r2SCAN predicts that V2PdC (P63/mmc, no. 194) (remark: metallic, and in good metals electrons carry most of the heat) has a B/G of 2.25, a longitudinal sound velocity of 6.74 km/s, a shear sound velocity of 3.56 km/s, a mean sound velocity v_m of 3.98 km/s, a Debye characteristic temperature of 522 K and a minimum lattice thermal conductivity κ_min of 1.5 W m-1 K-1.

r2SCAN gives ScMn2Pd5 (I4/mmm) (remark: metallic, and in good metals electrons carry most of the heat) a B/G of 2.33, a longitudinal sound velocity of 5.01 km/s, a shear sound velocity of 2.62 km/s, a mean sound velocity v_m of 2.93 km/s, a Debye characteristic temperature of 351 K and a minimum lattice thermal conductivity κ_min of 0.93 W m-1 K-1.

r2SCAN gives NiIr2Pt (P4mm, no. 99) (remark: metallic, and in good metals electrons carry most of the heat) a B/G of 1.85, a longitudinal sound velocity of 5.01 km/s, a shear sound velocity of 2.81 km/s, a mean sound velocity v_m of 3.13 km/s, a Debye characteristic temperature of 390 K and a minimum lattice thermal conductivity κ_min of 1.0 W m-1 K-1.

r2SCAN gives CsZn2HP2O8 (Cmce) a B/G of 2.22, a longitudinal sound velocity of 4.31 km/s, a shear sound velocity of 2.29 km/s, a mean sound velocity v_m of 2.56 km/s, a Debye characteristic temperature of 312 K and a minimum lattice thermal conductivity κ_min of 0.83 W m-1 K-1.

r2SCAN gives LaCoNi (Imma) (remark: metallic, and in good metals electrons carry most of the heat) a B/G of 2.62, a longitudinal sound velocity of 4.18 km/s, a shear sound velocity of 2.10 km/s, a mean sound velocity v_m of 2.36 km/s, a Debye characteristic temperature of 261 K and a minimum lattice thermal conductivity κ_min of 0.64 W m-1 K-1.

r2SCAN+rVV10 predicts that AgMg2GeSe4 (I-42m) (remark: metallic, and in good metals electrons carry most of the heat) has a B/G of 6.07, a longitudinal sound velocity of 3.74 km/s, a shear sound velocity of 1.38 km/s, a mean sound velocity v_m of 1.56 km/s, a Debye characteristic temperature of 156 K and a minimum lattice thermal conductivity κ_min of 0.41 W m-1 K-1.

r2SCAN predicts that Pd5Pt2Ag2 (P-1) (remark: metallic, and in good metals electrons carry most of the heat) has a B/G of 3.29, a longitudinal sound velocity of 4.31 km/s, a shear sound velocity of 2.00 km/s, a mean sound velocity v_m of 2.26 km/s, a Debye characteristic temperature of 270 K and a minimum lattice thermal conductivity κ_min of 0.75 W m-1 K-1.

r2SCAN+rVV10 gives C2H4O2N2 (P21/c) a B/G of 1.87, a longitudinal sound velocity of 4.86 km/s, a shear sound velocity of 2.72 km/s, a mean sound velocity v_m of 3.02 km/s, a Debye characteristic temperature of 440 K and a minimum lattice thermal conductivity κ_min of 1.4 W m-1 K-1.